compound; space group; theory; vibrational Helmholtz energy A_vib at 50 K [meV per atom]; vibrational Helmholtz energy A_vib at 100 K [meV per atom]; vibrational Helmholtz energy A_vib at 200 K [meV per atom]; vibrational Helmholtz energy A_vib at 298 K [meV per atom]; vibrational Helmholtz energy A_vib at 600 K [meV per atom]; vibrational Helmholtz energy A_vib at 1000 K [meV per atom]
AuSb2; Pa-3; r²SCAN; 18; 11; -18; -58; -227; -511
LaVO4 (lanthanum vanadate); I41/a, tetragonal; r²SCAN; 68; 66; 56; 38; -53; -227
β-magnesium arsenide; -; r²SCAN; 34; 31; 14; -13; -140; -367
Cr3Cu2S8Ti; R-3m, rhombohedral; r²SCAN; 43; 41; 29; 7; -102; -305
AuO5Se2; C2/c, monoclinic; r²SCAN+rVV10; 62; 59; 45; 24; -77; -268
defect chalcopyrite Al2HgS4; -; r²SCAN; 45; 42; 26; 0.0; -117; -330
BaAgAs; P63/mmc; r²SCAN+rVV10; 18; 11; -18; -59; -228; -512
Ge3OTi5; P63/mcm, hexagonal; r²SCAN; 44; 43; 31; 10; -95; -292
monoclinic yttrium oxyhydroxide; -; r²SCAN; 120; 119; 111; 97; 21; -131
alpha-quartz BeF2; P3121; r²SCAN; 86; 84; 76; 61; -15; -169
Zn2SiF8; C2/m; r²SCAN; 63; 61; 51; 33; -57; -234
Br13Cd3Cs7; I4/mcm, tetragonal; r²SCAN+rVV10; 11; -1; -40; -91; -292; -618
Ba3SrZn2W2O12; R3m; r²SCAN; 55; 53; 40; 18; -86; -280
Ba3BiLaS6; R-3c, rhombohedral; r²SCAN+rVV10; 26; 21; -3; -37; -186; -442
FeGeMoO6; P42nm; r²SCAN+U; 75; 74; 68; 55; -19; -171
Ca2Pb; Pnma; r²SCAN; 21; 14; -13; -52; -216; -492
NbO12P3Zr; R3c, rhombohedral; r²SCAN; 93; 91; 83; 69; -5; -154
Rb2MnF5; P4/mmm; r²SCAN+U; 40; 35; 16; -13; -143; -374
AgBa2NaO4; P4/mmm, tetragonal; r²SCAN; 45; 42; 28; 4; -110; -319
Mg2O3Zn; Cc, monoclinic; r²SCAN; 70; 69; 62; 48; -30; -189
Ir2LaO6; P-31m, trigonal; r²SCAN; 63; 61; 50; 32; -61; -239
Ca2Cr2O5; Ima2; r²SCAN+U; 64; 63; 54; 38; -48; -219
LaAcO2Te; I4mm; r²SCAN; 38; 33; 14; -16; -147; -379
Ba2CaSe4Sr; P2/m, monoclinic; r²SCAN+rVV10; 21; 15; -11; -49; -209; -480